{"formula": "CuRh₆Ni₅", "sg": "Immm", "xc": "r²SCAN", "unit cell volume (24 atoms) [Å³]": 300.5}
{"formula": "Y4FeAs4O", "sg": "P21/m", "xc": "r2SCAN+rVV10", "cell volume V (20 atoms) [Å³]": 435.6}
{"formula": "TaZrScO₆", "sg": "P4₂nm", "xc": "PBEsol", "unit cell volume (18 atoms) [Å³]": 217.3}
{"formula": "PtMo₂Ti₂", "sg": "I4/mmm", "xc": "rMS-RPBEl", "volume of the unit cell (Z = 2) [Å³]": 156.3}
{"formula": "Rb₄HI₃", "sg": "Pm3̄m", "xc": "PET-OMAD-S (machine-learned potential)", "volume of the unit cell (Z = 1) [Å³]": 364.7}
{"formula": "GaZnY", "sg": "P6₃/mmc", "xc": "r2SCAN+rVV10", "conventional cell volume (6 atoms) [Å³]": 119.0, "volume per atom [Å³]": 19.83}
{"formula": "ZnLa₃", "sg": "P4/mmm", "xc": "r²SCAN", "unit-cell volume [Å³]": 127.1, "number of formula units Z": 1, "volume per atom [Å³]": 31.78}
{"formula": "RhFe₃Hf₄", "sg": "P4/mmm", "xc": "MACE-MPA-0 (machine-learned potential)", "conventional cell volume [Å³]": 127.0, "number of formula units Z": 1}
{"formula": "Pt₃Zr", "sg": "P6₃/mmc", "xc": "EAM (force field)", "unit cell volume [Å³]": 140.4, "number of atoms in the cell": 8}
{"formula": "Ga₂Al₂Sr", "sg": "I4/mmm", "xc": "PET-OMat-S (machine-learned potential)", "volume of the conventional unit cell [Å³]": 214.4, "number of atoms in the cell": 10, "volume per atom [Å³]": 21.44}
{"formula": "Cd₃MgS₄", "sg": "P2₁/m", "xc": "optPBE-vdW", "unit cell volume [Å³]": 325.2, "number of formula units Z": 2, "volume per atom [Å³]": 20.33}
{"formula": "Au₂Ba", "sg": "P6/mmm", "xc": "PBEsol", "unit cell volume [Å³]": 81.57, "number of atoms in the cell": 3, "volume per atom [Å³]": 27.19}
{"formula": "La5Ga3", "sg": "I4/mcm", "xc": "r²SCAN", "volume of the unit cell (Z = 4) [Å³]": 950.7}
{"formula": "diamond-cubic Ge", "xc": "WC", "volume of the unit cell (8 atoms) [Å³]": 188.5}
{"formula": "Au₇Nb₆", "sg": "R3̄m", "xc": "PET-OMat-S (machine-learned potential)", "conventional cell volume (hexagonal axes) [Å³]": 709.7, "number of formula units Z": 3, "volume per atom [Å³]": 18.20}
{"formula": "YGa2", "sg": "P6/mmm", "xc": "r²SCAN", "conventional cell volume (3 atoms) [Å³]": 62.49, "volume per atom [Å³]": 20.83}
{"formula": "SnGaSr₂P", "sg": "P2₁/m", "xc": "r2SCAN+rVV10", "unit cell volume [Å³]": 302.1, "number of atoms in the cell": 10, "volume per atom [Å³]": 30.21}
{"formula": "Ba₆SSe₃Te₂", "sg": "C2/m", "xc": "r2SCAN+SOC", "unit-cell volume [Å³]": 924.4, "number of atoms in the cell": 24}
{"formula": "SnAlAu₂", "sg": "P6̄m2", "xc": "SevenNet-0 (machine-learned potential)", "remark": "doubtful: it relaxed to a cell whose proportions differ from the given one's by over 8%", "conventional cell volume [Å³]": 85.14, "number of formula units Z": 1}
{"formula": "FeKSe₂", "sg": "C2/c", "xc": "PBE", "remark": "not the ground state", "volume of the unit cell (Z = 4) [Å³]": 443.9}
{"formula": "Ti₁₁Ba₂O₂₄", "sg": "P1", "xc": "r2SCAN+rVV10", "unit cell volume (37 atoms) [Å³]": 444.7}
{"formula": "Ge₃C₃Sb₂", "sg": "P3m1", "xc": "r2SCAN+rVV10", "unit-cell volume [Å³]": 341.9, "number of atoms in the cell": 16}
{"formula": "Ta4VGe3", "sg": "I4/mcm", "xc": "PET-OMAD-S (machine-learned potential)", "volume of the conventional unit cell (32 atoms) [Å³]": 499.9}
{"formula": "BiIrO₄", "sg": "P2₁/c", "xc": "r²SCAN", "volume of the unit cell [Å³]": 301.5, "number of formula units Z": 4}